- CaMn2Co5 (space group P-3m1): r2SCAN unit cell volume 373.7 Å³, number of atoms in the cell 24
- Sc2Pt6B (space group R-3m): r2SCAN unit cell volume (hexagonal axes) 411.2 Å³, number of formula units Z 3
- NiCuAl<sub>2</sub> (space group Imm2, no. 44): PET-MAD-S 1.6 (machine-learned potential) unit cell volume 101.8 Å³, number of formula units Z 2
- Ta<sub>2</sub>CoP (space group Amm2, no. 38): PBEsol unit cell volume (Z = 2) 112.1 Å³